Q: What does r2SCAN with spin-orbit coupling give for PoTeSe (P-3m1)?
A: The band gap calculated with r2SCAN including spin-orbit coupling is 0.04 eV.